Calculated properties

Compound; Space group; Method; Result
chalcopyrite lithium aluminum telluride; -; r2SCAN+rVV10; "cell volume V (Z = 4) 474.6 Å³; volume per atom 29.66 Å³"
KBaHf2O6; Fm-3m; PET-OMat-S (machine-learned potential); cell volume V (40 atoms) 588.0 Å³
selenium monoxide (SeO); P3121; r2SCAN+rVV10; cell volume V (Z = 12) 517.9 Å³
silica (SiO2); R32; rigid-ion Morse (force field); "cell volume V (hexagonal axes) 437.0 Å³; number of atoms in the cell 27"